{"compound": "KNa2CrF6", "space_group": "P4mm, #99", "method": "r²SCAN+U", "density [g/cm³]": 3.02, "energy above competing phases [meV/atom]": 181}
{"compound": "ZrAl2B4", "space_group": "Immm, #71", "method": "DFT (PBEsol)", "density [g/cm³]": 4.48, "states at Fermi level [per eV per atom]": 0.23}